- GeSb4S7 [P21/m], F on S's site, site 2e at 0.39 0.25 0.04, in the growth that favours it most: r2SCAN+rVV10 with HSE06 band edges formation energy with Fermi level in mid gap 0.25 eV
- rhombohedral InGeSe [R3̄m], Sb at the Se position, in the growth that favours it most: r2SCAN+rVV10 with HSE06 band edges formation energy with Fermi level in mid gap 0.81 eV
- monoclinic AgAuTeSe₃ [P2₁/m], I at the Se position, site 4f at 0.06 0.01 0.29, in the growth that favours it most: r2SCAN+rVV10 with HSE06 band edges (remark: further charges may be stable) formation energy with Fermi level in mid gap 1.53 eV
- orthorhombic ordered MgSe₀.₈S₀.₂ [Immm], F at the Se position, site 4j at 0.5 0 0.3, in the growth that favours it most: r2SCAN with HSE06 band edges formation energy with Fermi level in mid gap 0.33 eV
- rhombohedral ZnTiF₆ [R3̄], Li at the Zn position, in the growth that favours it most: r2SCAN with HSE06 band edges (remark: further charges may be stable) formation energy with Fermi level in mid gap -0.27 eV
- monoclinic NaErO₂ [C2/c], H interstitial, in the growth that favours it most: r2SCAN with HSE06 band edges formation energy with Fermi level in mid gap 1.25 eV
- orthorhombic TlCuThSe₃ [Cmcm], F at the Se position, site 8f at 0 0.37 0.57, in the growth that favours it most: r2SCAN+rVV10 with HSE06 band edges formation energy with Fermi level in mid gap 1.27 eV
- Ca5Ga6O14 [Cmc21], O vacancy, site 8b at 0.16 0.15 0.91, in the growth that favours it most: r2SCAN with HSE06 band edges (remark: further charges may be stable) formation energy with Fermi level in mid gap -0.01 eV
- Ba(NO3)Cl [Pnma], Cl vacancy, in equilibrium with the phases into which the crystal would decompose: r2SCAN with HSE06 band edges formation energy with Fermi level in mid gap 0.08 eV
- Y4Ga2O9 [P21/c], Ga vacancy, site 4e at 0.09 0.67 0.39, in the growth that favours it most: r2SCAN with HSE06 band edges (remark: further charges may be stable) formation energy with Fermi level in mid gap 3.01 eV
- rhombohedral CaMgSe₂ [R3̄m], F at the Se position, in the growth that favours it most: r2SCAN with HSE06 band edges formation energy with Fermi level in mid gap 0.59 eV
- Zn2GaPN4 [I-4], Zn vacancy, site 2c at 0 0.5 0.25, in equilibrium with the phases into which the crystal would decompose: r2SCAN with HSE06 band edges (remark: further charges may be stable) formation energy with Fermi level in mid gap 3.32 eV
- orthorhombic In₂SnO₅ [Cmcm], Al at the Sn position, in the growth that favours it most: r2SCAN with HSE06 band edges (remark: further charges may be stable) formation energy with Fermi level in mid gap 1.93 eV
- orthorhombic BaYCuSe₃ [Cmcm], F at the Se position, site 8f at 0 0.36 0.56, in the growth that favours it most: r2SCAN+rVV10 with HSE06 band edges formation energy with Fermi level in mid gap 1.56 eV
- orthorhombic LiBeN₂H₅F₄ [Pna2₁], S at the F position, site 4a at 0.2 0.89 0.8, in equilibrium with the phases into which the crystal would decompose: r2SCAN with HSE06 band edges formation energy with Fermi level in mid gap 1.70 eV
- cubic SrY₂O₄ [Fd3̄m], native O interstitial, in the growth that favours it most: r2SCAN with HSE06 band edges formation energy with Fermi level in mid gap 1.32 eV
- emplectite BiCuS₂, F at the S position, site 4c at 0.38 0.25 0.68, in the growth that favours it most: r2SCAN+rVV10 with HSE06 band edges (remark: further charges may be stable) formation energy with Fermi level in mid gap 1.10 eV
- monoclinic SrSnV₂O₈ [C2/c], La at the Sr position, in the growth that favours it most: r2SCAN with HSE06 band edges (remark: further charges may be stable) formation energy with Fermi level in mid gap -0.21 eV
- monoclinic Sr₂ZnWO₆ [P2₁/c], Fe at the Zn position, in the growth that favours it most: r2SCAN with HSE06 band edges (remark: further charges may be stable; The perfect crystal gains by a distortion that a defect or a carrier set off in another calculation, so it is probably unstable at 0 K, and these numbers are for the undistorted form) formation energy with Fermi level in mid gap -0.75 eV
- Al4SbAs3 [P-43m], O on Sb's site, in the growth that favours it most: r2SCAN+rVV10 with HSE06 band edges formation energy with Fermi level in mid gap 2.50 eV
- orthorhombic PbZrO₃ [Pbam], Cl at the O position, site 4f at 0 0.5 0.27, in the growth that favours it most: r2SCAN with HSE06 band edges (remark: further charges may be stable) formation energy with Fermi level in mid gap 1.83 eV
- monoclinic Sr₂YAg₅S₆ [C2/m], Sr-on-Ag antisite, site 2a at 0 0 0, in the growth that favours it most: r2SCAN with HSE06 band edges (remark: further charges may be stable) formation energy with Fermi level in mid gap 1.29 eV
- orthorhombic Ag₂SnSe₃ [Imm2], native Ag interstitial, in the growth that favours it most: r2SCAN+rVV10 with HSE06 band edges formation energy with Fermi level in mid gap 0.41 eV
- orthorhombic PdS₂, Se at the S position, in the growth that favours it most: r2SCAN+rVV10 with HSE06 band edges formation energy with Fermi level in mid gap 0.09 eV